Computed values

When C₁₄H₂₁BrO₃ [P2₁] is calculated with r2SCAN+rVV10, the density of states effective mass for electrons is 2.5 m0, the effective density of states for electrons at T = 300 K is 9.9e+19 cm^-3, the energy separation to the next conduction band is 0.32 eV, the m_h is 7.3 m0, the density-of-states mass m_d* for holes is 5.4 m0 and the effective density of states for holes at T = 300 K is 3.1e+20 cm^-3.

When Cs2Pr2PaS6 [C2/m] is calculated with r2SCAN+rVV10, the density of states effective mass for electrons is 0.80 m0, the effective density of states for electrons at T = 300 K is 1.8e+19 cm^-3, the energy separation to the next conduction band of the same spin is 0.10 eV, the opposite-spin CB edge relative to the overall CB minimum is 0.07 eV, the m_h is 27 m0 and the density-of-states mass m_d* for holes is 8.3 m0.

When MoY₂Ba₃O₉ [C2/c] is calculated with r2SCAN, the density of states effective mass for electrons is 3.5 m0, the effective density of states for electrons at T = 300 K is 1.7e+20 cm^-3, the energy separation to the next conduction band is 0.01 eV, the m_h is 5.4 m0, the density-of-states mass m_d* for holes is 10 m0 and the effective density of states for holes at T = 300 K is 7.9e+20 cm^-3.

We ran r2SCAN on K2Pb2Ge2O7 [P-3] and found that its density of states effective mass for electrons is 0.96 m0, its effective density of states for electrons at T = 300 K is 2.4e+19 cm^-3, its energy separation to the next conduction band is 1.70 eV, its m_h is 3.4 m0, its density-of-states mass m_d* for holes is 4.4 m0 and its effective density of states for holes at T = 300 K is 2.3e+20 cm^-3.